Calculated properties

r2SCAN run on Co7W (#187), interstitial zinc atom (Zn_i) finished: Δμ_tot of the cell upon incorporation of a single Zn atom = 7.99 μB